Computed values

Mn2Pd5Si (space group Pbam) was studied in r²SCAN, where its unit cell volume (Z = 2) equals 231.8 Å³.
Within optB86b-vdW, Ti2InN (space group P63/mmc, #194) is found to have a unit cell volume of 114.1 Å³ and a number of formula units Z of 2.
Within PBEsol, Ca3LaFe4C4 (space group I4mm, #107) is found to have a unit cell volume of 380.4 Å³, a number of formula units Z of 2 and a volume per atom of 15.85 Å³.
BeCdO2 (space group Pmc21, #26) was studied in PBEsol, where its unit cell volume equals 84.88 Å³, its number of formula units Z equals 2 and its volume per atom equals 10.61 Å³.
CaAu3BiF2 (space group P21/m) was studied in r²SCAN, where its unit cell volume (70 atoms) equals 1336 Å³.
Within HSE06, ZrWMo2O8 (space group Cmc21) is found to have a unit cell volume of 580.8 Å³ and a number of formula units Z of 4.
Within LDA, Ag2S (space group Cmcm, #63) is found to have a unit cell volume (Z = 4) of 219.7 Å³.
Within r²SCAN, Ra2YbNbO6 (space group Fm-3m, #225) is found to have a unit cell volume (Z = 4) of 610.8 Å³.
In4As3N (space group P-43m, #215) was studied in PBE, where its unit cell volume equals 205.2 Å³ and its number of atoms in the cell equals 8.
Zr3NbPd8 (space group C2/m, #12) was studied in BEEF-vdW, where its unit cell volume (24 atoms) equals 418.3 Å³.
Pt8AlSnGe6 (space group Pm, #6) was studied in r²SCAN, where its unit cell volume equals 267.2 Å³, its number of atoms in the cell equals 16 and its volume per atom equals 16.70 Å³.
Heusler ScPd2In (space group Fm-3m, #225) was studied in LDA, where its unit cell volume (16 atoms) equals 263.9 Å³.
In3AlP2N2 (space group Ima2, #46) was studied in PET-MAD-S 1.6 (machine-learned potential), where its unit cell volume equals 604.8 Å³, its number of formula units Z equals 4 and its volume per atom equals 18.90 Å³.
AuSbTe4 (space group P2/m, #10) was studied in r²SCAN+rVV10, where its unit cell volume (6 atoms) equals 185.3 Å³ and its volume per atom equals 30.88 Å³.
Within PBEsol, AgCrSTe (space group Cm) is found to have a unit cell volume (Z = 2) of 170.3 Å³.
Within PBE, PtNiGeSi (space group Pm) is found to have a unit cell volume of 117.2 Å³ and a number of atoms in the cell of 8.
InAl4P3As2 (space group R3m) was studied in r²SCAN, where its unit cell volume (hexagonal axes) equals 673.9 Å³, its number of formula units Z equals 3 and its volume per atom equals 22.46 Å³.
ZnAl2GeN4 (space group I-42m) was studied in vdW-DF2, where its unit cell volume equals 189.5 Å³, its number of formula units Z equals 2 and its volume per atom equals 11.84 Å³.
PbHg2MgTe4 (space group R3m, #160) was studied in PBEsol, where its unit cell volume (hexagonal axes, Z = 3) equals 886.1 Å³.
Within r²SCAN+D3(BJ), GeP (space group P-3m1, #164) (remark: doubtful: it relaxed to a cell whose proportions differ from the given one's by over 8%) is found to have a unit cell volume (4 atoms) of 86.81 Å³.
GaCu2Ag (space group P4/mmm, #123) was studied in HSE06, where its unit cell volume (4 atoms) equals 56.71 Å³ and its volume per atom equals 14.18 Å³.
Within PBE, Ca4CuBN4 (space group P4/mmm, #123) is found to have a unit cell volume (10 atoms) of 149.9 Å³.
LiGaSe2 (space group P3m1) was studied in PET-OMat-S (machine-learned potential), where its unit cell volume equals 96.64 Å³, its number of formula units Z equals 1 and its volume per atom equals 24.16 Å³.
PdPtAgSb (space group F-43m) was studied in r²SCAN, where its unit cell volume (16 atoms) equals 276.2 Å³ and its volume per atom equals 17.26 Å³.
ordered In0.75Ga0.25Se (space group P3m1, #156) was studied in PET-OMat-S+D3(BJ) (machine-learned potential), where its unit cell volume (8 atoms) equals 224.6 Å³.
In2PAs (space group Cm, #8) was studied in PET-OMat-S+D3(BJ) (machine-learned potential), where its unit cell volume equals 216.4 Å³ and its number of formula units Z equals 2.
Within r²SCAN+U, Sr2MnSbO6 (space group I4/m, #87) is found to have a unit cell volume of 249.8 Å³ and a number of atoms in the cell of 20.
Within r²SCAN+rVV10, Zn2GaAl (space group R-3m, #166) is found to have a unit cell volume (hexagonal axes) of 370.8 Å³ and a number of formula units Z of 6.
Within r²SCAN+rVV10, NaCuAl2Te4 (space group C2, #5) is found to have a unit cell volume of 1434 Å³ and a number of atoms in the cell of 48.
AsInS2 (space group R3m) was studied in r²SCAN, where its unit cell volume (hexagonal axes, 12 atoms) equals 283.7 Å³.
Within r²SCAN, PbSnS3 (space group Cmce, #64) is found to have a unit cell volume of 1172 Å³ and a number of formula units Z of 8.
Within rev-vdW-DF2, CoAgO4 (space group Amm2, #38) is found to have a unit cell volume of 123.9 Å³, a number of formula units Z of 2 and a volume per atom of 10.33 Å³.